{"formula": "Cr2V3Se6", "sg": "No. 146", "xc": "r2SCAN", "cell volume V (hexagonal axes) [Å³]": 629.3, "number of formula units Z": 3}
{"formula": "TaO(AsO4)", "sg": "No. 85", "xc": "r2SCAN+rVV10", "cell volume V [Å³]": 169.8, "number of formula units Z": 2, "volume per atom [Å³]": 12.13}
{"formula": "Ga2B3NSb4", "sg": "No. 160", "xc": "r2SCAN", "cell volume V (hexagonal axes, 30 atoms) [Å³]": 587.8}
{"formula": "Al2S2Se", "sg": "No. 71", "xc": "r2SCAN", "cell volume V [Å³]": 192.7, "number of atoms in the cell": 10, "volume per atom [Å³]": 19.27}
{"formula": "In2GaAlS6", "sg": "P-6m2", "xc": "SevenNet-0 (machine-learned potential)", "cell volume V (10 atoms) [Å³]": 215.7}
{"formula": "PdGaIn4", "sg": "No. 123", "xc": "PET-OMat-S (machine-learned potential)", "cell volume V [Å³]": 145.8, "number of atoms in the cell": 6}
{"formula": "SnWS4", "sg": "No. 156", "xc": "rev-vdW-DF2", "cell volume V (6 atoms) [Å³]": 123.1, "volume per atom [Å³]": 20.52}
{"formula": "RhAl", "sg": "No. 194", "xc": "r2SCAN", "cell volume V (4 atoms) [Å³]": 55.46}